compound	space group	method	remark	result
MnAu3Ga	No. 11	HSE06	-	unit cell volume 169.3 Å³; number of atoms in the cell 10
ScRu3Au	No. 8	r²SCAN	-	unit-cell volume 153.6 Å³; number of atoms in the cell 10; volume per atom 15.36 Å³
In5AlP6	No. 6	PET-OMat-S (machine-learned potential)	-	volume of the unit cell 304.6 Å³; number of formula units Z 1
Fe2Co5Pd3	No. 156	SevenNet-0 (machine-learned potential)	-	unit cell volume (Z = 1) 128.5 Å³; volume per atom 12.85 Å³
Nb10CrRe	No. 139	r²SCAN	-	unit cell volume (Z = 2) 411.9 Å³; volume per atom 17.16 Å³
Ba2AgAu4Sb3	No. 115	r²SCAN	-	unit cell volume (Z = 1) 260.0 Å³
BeAg2GeS4	No. 121	PET-OMAD-S (machine-learned potential)	-	cell volume V (Z = 2) 307.4 Å³; volume per atom 19.21 Å³
Ca4IrSn8	Pmm2	r²SCAN	-	unit cell volume 347.8 Å³; number of atoms in the cell 13
C10Br8N2	No. 14	LDA	-	unit-cell volume (40 atoms) 766.3 Å³; volume per atom 19.16 Å³
La3AgGeS7	No. 173	PBE	-	volume of the conventional unit cell (24 atoms) 562.8 Å³; volume per atom 23.45 Å³
Sn2C13Si	No. 156	PBEsol	-	volume of the unit cell 142.9 Å³; number of atoms in the cell 16; volume per atom 8.931 Å³
CsScIn4Te8	No. 12	r²SCAN+rVV10	-	volume of the conventional unit cell (Z = 2) 972.7 Å³
V2Cu	Fmmm	SG4	-	unit-cell volume 149.4 Å³; number of atoms in the cell 12
Ta2Se3	No. 11	HISS	-	unit-cell volume 199.3 Å³; number of formula units Z 2; volume per atom 19.93 Å³
WMo	No. 141	PBEsol	-	cell volume 248.2 Å³; number of formula units Z 8
Ge3SeS2	No. 62	r²SCAN	-	conventional cell volume (Z = 4) 554.2 Å³; volume per atom 23.09 Å³
HfO2	No. 142	r²SCANh	-	volume of the unit cell (24 atoms) 258.5 Å³; volume per atom 10.77 Å³
Pd5AuAs	No. 123	PBEsol	-	unit cell volume 109.1 Å³; number of atoms in the cell 7; volume per atom 15.58 Å³
Ag3BiSe4	No. 121	LDA	-	volume of the unit cell 421.8 Å³; number of formula units Z 2; volume per atom 26.36 Å³
Ti2CN	No. 166	PET-OMat-S (machine-learned potential)	-	unit-cell volume (hexagonal axes) 118.9 Å³; number of formula units Z 3
CaIn2S4	No. 160	LDA	-	conventional cell volume (hexagonal axes) 521.6 Å³; number of atoms in the cell 21
Zr3TiCo4Si4	I4mm	SevenNet-0 (machine-learned potential)	-	unit cell volume 351.7 Å³; number of formula units Z 2
FeTe	No. 225	rev-vdW-DF2	not the ground state	conventional cell volume 157.5 Å³; number of atoms in the cell 8; volume per atom 19.69 Å³
geikielite (MgTiO3)	No. 148	PBEsol	-	conventional cell volume (hexagonal axes, 30 atoms) 306.5 Å³
Mo8FeW	No. 2	PBEsol	not the ground state	cell volume (10 atoms) 150.1 Å³
TiAu5	No. 189	PET-OMat-S (machine-learned potential)	-	volume of the conventional unit cell (Z = 1) 104.9 Å³
Ag2HgSnTe4	No. 121	r²SCAN+rVV10	-	conventional cell volume 533.1 Å³; number of atoms in the cell 16
PrRhSn	No. 189	r²SCAN	-	cell volume V (Z = 3) 203.1 Å³
NiFe8Pt	No. 65	PET-OMat-S (machine-learned potential)	-	volume of the conventional unit cell 240.6 Å³; number of formula units Z 2
VAl4	No. 229	MACE-MPA-0 (machine-learned potential)	-	unit-cell volume 197.9 Å³; number of formula units Z 2; volume per atom 19.79 Å³
Au2CuVTe4	No. 111	PBEsol	doubtful: two programs disagree under PBEsol	unit cell volume 219.8 Å³; number of atoms in the cell 8; volume per atom 27.48 Å³
Ga2STe2	Imm2	HSE06	-	cell volume V (10 atoms) 295.2 Å³